When a H_i center in YCuSe2 (P21/c, monoclinic) is calculated with the study of a defect (r2SCAN, against HSE06's band edges), the defect formation energy for a midgap Fermi level, minimized over the allowed atomic chemical potentials is 1.80 eV and the formation energy of H_i⁺ at the VBM relative to H2 gas is 1.06 eV.
When a H_i center in VO(AsO4) (P4/n, tetragonal) is calculated with the study of a defect (r2SCAN+rVV10, against HSE06's band edges), the defect formation energy for a midgap Fermi level, minimized over the allowed atomic chemical potentials is -0.51 eV and the formation energy of H_i⁺ at the VBM relative to H2 gas is -2.76 eV.
We ran the study of a defect (r2SCAN, against HSE06's band edges, with one trapped carrier's self-interaction removed) on a K_Ba center in BaHgO2 (R-3m, rhombohedral) and found that its defect formation energy for a midgap Fermi level, minimized over the allowed atomic chemical potentials is 0.56 eV.
When Tl on Pb's site in Pb4PtTi3O12 (I4mm) is calculated with the study of a defect (r2SCAN, against HSE06's band edges), the defect formation energy for a midgap Fermi level, minimized over the allowed atomic chemical potentials is 1.04 eV and the classical carrier capture barrier ΔEb is 0.25 eV.
When Te on I's site in RaAcI5 (P21/m) is calculated with the study of a defect (r2SCAN+rVV10, against HSE06's band edges), the defect formation energy for a midgap Fermi level, minimized over the allowed atomic chemical potentials is 0.48 eV.